First-principles data

cubic CoPd<sub>6</sub>Te (space group Fm-3m, cubic) | r²SCAN | B<sub>0</sub>: 160 GPa
M'-erbium orthotantalate, at 600 kelvin | r²SCAN | median free path of the heat carriers: 9.7 nm | v<sub>median</sub> of heat-carrying phonons: 2.7 km/s | median lifetime of heat-carrying phonons: 3.6 ps
orthorhombic AuCu<sub>4</sub>Si (space group Imma, orthorhombic) | r²SCAN | per-atom electron population of the occupied Cu(3d) states: 9.7 | centroid of the occupied Cu 3d PDOS (E<sub>F</sub> = 0): -3.31 eV | per-atom electron population of the occupied Au(5d) states: 9.7 | centroid of the occupied Au 5d PDOS (E<sub>F</sub> = 0): -4.85 eV | per-atom electron population of the occupied Si(3p) states: 3.1 | centroid of the occupied Si 3p PDOS (E<sub>F</sub> = 0): -4.77 eV
triclinic Ag<sub>5</sub>F<sub>7</sub> (space group P-1, triclinic) | r²SCAN shifted to the HSE06 gap | E<sub>onset</sub> (direct absorption, α = 10/μm): 0.82 eV | ideal solar cell efficiency η (thickness L = 0.5 μm, direct absorption): 25.1 %
orthorhombic AlCuIrNi (space group Pmmm, orthorhombic) | optPBE-vdW | lowest zone-center optical phonon frequency (negative if imaginary): 114.5 cm⁻¹
trigonal MgO<sub>6</sub>Ru<sub>2</sub> (space group P321, trigonal) | r²SCAN | magnetization M: 0.00 Bohr magnetons per atom
rhombohedral CoPt<sub>2</sub>Sc<sub>4</sub>Zn (space group R-3m, rhombohedral) | r²SCAN | Sc 3d PDOS at E<sub>F</sub> (states/eV/Sc atom): 0.38 | Co 3d PDOS at E<sub>F</sub> (states/eV/Co atom): 0.16 | Pt 5d PDOS at E<sub>F</sub> (states/eV/Pt atom): 0.16 | Zn 3d PDOS at E<sub>F</sub> (states/eV/Zn atom): 0.008
monoclinic C<sub>3</sub>H<sub>8</sub>BrNPd (space group P2<sub>1</sub>/c, monoclinic) | r²SCAN+rVV10 shifted to the HSE06 gap | E<sub>onset</sub> (direct absorption, α = 1/μm): 4.51 eV | calculated onset energy in excess of the band gap E<sub>g</sub>: 0.15 eV | E<sub>onset</sub> (direct absorption, α = 10/μm): 4.74 eV | direct optical absorption coefficient α at λ = 589 nm: 0.00 per μm | ideal solar cell efficiency η (thickness L = 0.5 μm, direct absorption): 0.0 %